Computed values

Crystal & Symmetry & Theory & Remark & Result \\
\hline
Sr7Ca & Fm-3m & r²SCAN & - & unit cell volume 1770 Å³; number of formula units Z 4 \\
AsCsNa₂ & R3̄m & r²SCAN & - & volume of the conventional unit cell (hexagonal axes) 411.9 Å³; number of formula units Z 3 \\
Ge₆Sn₁₇ & I4̄3m & r²SCAN & - & volume of the conventional unit cell (46 atoms) 1615 Å³; volume per atom 35.11 Å³ \\
KNaPtO2 & Pmmn & r²SCAN & - & volume of the conventional unit cell (Z = 2) 155.1 Å³ \\
PtRu₉ & P6̄m2 & GFN1-xTB (tight binding) & - & unit-cell volume (10 atoms) 145.7 Å³ \\
Ba2V4Te3O18 & C2/c & BLYP & it relaxed far from the starting structure & unit-cell volume (108 atoms) 1906 Å³ \\
HgBeZn2S2Se2 & P2 & PET-MAD-S 1.6 (machine-learned potential) & - & unit cell volume 169.2 Å³; number of formula units Z 1 \\
Hf₃Ni₄Sb₄ & I4̄2m & r²SCAN & - & volume of the unit cell 435.4 Å³; number of formula units Z 2 \\
CGe₂PbSi₂ & Imm2 & TPSS & - & volume of the conventional unit cell 261.7 Å³; number of formula units Z 2 \\
AsS₂Tl & R3m & r2SCAN+SOC & - & unit-cell volume (hexagonal axes) 279.6 Å³; number of formula units Z 3; volume per atom 23.30 Å³ \\
Br₄LaLi & I4₁/a & r2SCAN+rVV10 & - & conventional cell volume (Z = 4) 694.3 Å³ \\
CuZrSbO5 & R3m & r2SCAN+rVV10 & - & unit-cell volume (hexagonal axes, Z = 3) 275.0 Å³ \\
Ga₇La₂Pt & P4̄m2 & r²SCAN & - & unit-cell volume (Z = 1) 199.9 Å³; volume per atom 19.99 Å³ \\
FeRh₂Zn & I4/mmm & r²SCAN & - & unit-cell volume (Z = 4) 212.6 Å³; volume per atom 13.29 Å³ \\
Ir9Si10 & P21/m & GGA-PBEsol & - & unit-cell volume (38 atoms) 557.5 Å³ \\
Cu₅Ga₇La & Imm2 & r²SCAN & - & unit cell volume (Z = 2) 397.3 Å³; volume per atom 15.28 Å³ \\
CHfSnZr & P6̄m2 & optB88-vdW & - & unit cell volume (Z = 2) 142.6 Å³; volume per atom 17.83 Å³ \\
CdS₄Zn₃ & Amm2 & PBE+D4 & - & unit cell volume 352.9 Å³; number of formula units Z 2; volume per atom 22.06 Å³ \\
F₃Fe₂KO₃Pb & R32 & r2SCAN+U & - & unit-cell volume (hexagonal axes, 30 atoms) 385.2 Å³ \\
BaNb2O6 & Pbam & AM05 & - & cell volume V (Z = 2) 247.7 Å³; volume per atom 13.76 Å³ \\
C10H13Br2N & Fdd2 & r2SCAN+rVV10 & - & volume of the conventional unit cell (Z = 8) 2163 Å³ \\
CsCl-type LaAg & Pm-3m & r²SCAN & - & volume of the conventional unit cell (2 atoms) 55.51 Å³; volume per atom 27.76 Å³ \\
Ca₃O₄Zn & Pm3̄m & SCAN & - & volume of the conventional unit cell (8 atoms) 102.7 Å³ \\
Hf₃Si₂ & P4/mbm & OFR2 & - & unit-cell volume (Z = 2) 176.9 Å³ \\
SeTe₅Y₄ & C2/m & HISS & - & unit cell volume (20 atoms) 678.9 Å³ \\
CsGdSe₃Zn & Cmcm & GGA-PBE & - & unit cell volume (24 atoms) 763.4 Å³ \\
Hf₂PtV & P4/mmm & GGA-PBEsol & - & conventional cell volume 69.11 Å³; number of formula units Z 1 \\
GaAs & P63/mmc & GFN1-xTB (tight binding) & - & cell volume V (4 atoms) 79.23 Å³; volume per atom 19.81 Å³ \\
BaMg₃Pd₂ & Cmcm & r²SCAN & - & unit-cell volume (Z = 4) 562.3 Å³; volume per atom 23.43 Å³ \\
C₁₀H₆Br₂O & P2₁2₁2₁ & r2SCAN+rVV10 & - & cell volume 900.6 Å³; number of formula units Z 4 \\
Ca₂Ge₄Ir₃ & Cmce & r²SCAN & - & cell volume V (36 atoms) 631.8 Å³ \\
GaMn & R3̄m & r²SCAN & - & volume of the conventional unit cell (hexagonal axes, 78 atoms) 1136 Å³ \\